Computed values

Formula	Space group	Functional	Powder d_eff [pm/V]	Largest nonlinear optical coefficient d with fundamental and second harmonic polarised in the same direction [pm/V]	Miller's delta [pm/V]
Ag3NbTe2S2	Cmm2	DFT-r2SCAN	10.5	15.6	0.079
ZnBeTe2	R3m	DFT-r2SCAN	20.1	29.9	0.079
La2MoO6	I-42m	DFT-r2SCAN	0.51	0.70	0.022
Ga2AlN3	Imm2	DFT-r2SCAN	2.67	3.71	0.042
CoPS	Pca21	DFT-r2SCAN	22.6	45.1	0.006
AlTa3(PO4)6	R3	DFT-r2SCAN	0.91	1.25	0.115
ZnTiAs2O6	Cm	DFT-r2SCAN	5.72	9.38	0.168
CaSc2TiO6	R3	DFT-r2SCAN	2.62	3.92	0.061
CdZn4Se5	R3m	DFT-r2SCAN	21.5	33.7	0.130
RbZn2(BO3)Br2	R32	DFT-r2SCAN	0.44	0.64	0.120
InB5O8(OH)2	C2	DFT-r2SCAN	0.37	0.53	0.048
Ba3SrY2Sb2O12	R3	DFT-r2SCAN	0.12	0.17	0.005
ScAsO3	R3m	DFT-r2SCAN	4.95	6.45	0.239
LuYO3	C2	DFT-r2SCAN	0.14	0.21	0.006